First-principles data

Task: estimate the r2SCAN+rVV10 result for MgGaAlTe4 in #82.
Answer: shear modulus 17.0 GPa, Young's modulus 43.2 GPa, Poisson ratio 0.27, density 4.66 g/cm³, hydrostatic bulk modulus 31.5 GPa and universal anisotropy index 1.2